We ran r²SCAN on monoclinic SrZrSi2O7 (P2_1/c, no. 14) and found that its one-dimensional r.m.s. amplitude of vibration of strontium atoms at 298 K is 0.092 Å, its one-dimensional r.m.s. amplitude of vibration of zirconium atoms at 298 K is 0.064 Å, its one-dimensional r.m.s. amplitude of vibration of silicon atoms at 298 K is 0.068 Å and its one-dimensional r.m.s. amplitude of vibration of oxygen atoms at 298 K is 0.092 Å. We ran HSE06 on the (100) surface of monoclinic Ba2Pt3O8 (C2/m, no. 12) (Ba termination above 3 O, from the bulk band edges) (remark: The ionisation energy lies outside the usual range, so it may be wrong) and found that its surface electron affinity (EA) is 0.07 eV. When cubic BaOsO3 is calculated with HSE06, the lowest optical-branch frequency at the BZ center (negative for an imaginary mode) is 127.0 cm-1. We ran r2SCAN+rVV10 on glassy Si0.85B0.15O1.925 (remark: a learned potential made the glass) and found that its vibrational specific heat (harmonic, T = 500 K) is 0.994 kJ/(kg K) and its vibrational specific heat (harmonic, T = 600 K) is 1.06 kJ/(kg K). We ran r2SCAN+rVV10 on triclinic C12H14CoN4O6 (P-1, no. 2) and found that its ΔHf is -0.41 eV atom⁻¹. We ran N12-SX on cubic germanium diarsenide (Pa-3, no. 205) and found that its calculated band gap is 0.00 eV. In the lab, GeAs2 (orthorhombic GeAs2 type, Pbam) shows a band gap of 1.06 eV. When Sc6CoRu (I4/mmm) is calculated with r²SCAN, the 450 nm reflectance is 45 %, the 550 nm reflectance is 46 %, the 633 nm reflectance is 45 % and the 650 nm reflectance is 45 %. When monoclinic La8PtGa2 (C2/m, no. 12) is calculated with r²SCAN, the elastic constant C46 is 2.4 GPa. When Ba2CuScO4 (P4/mmm) is calculated with r²SCAN, the constant-volume specific heat capacity at 298 K is 0.378 kJ/(kg K). When tetragonal Fe3S2I5 (I-4, no. 82) is calculated with r2SCAN+U+rVV10, the maximum local moment m_max is 3.73 Bohr magnetons, the net magnetization is 0.00 T and the lowest energy among non-FM spin configurations, referenced to FM is -181 meV per magnetic atom. When tetragonal Sr2ZnF6 (I4/mmm, no. 139) is calculated with PBEsol, the V/N is 13.6 Å³/atom. When monoclinic YCuTe2 (P2/m, no. 10) is calculated with PBEsol, the lowest optical-branch frequency at the BZ center (negative for an imaginary mode) is 54.69 cm-1.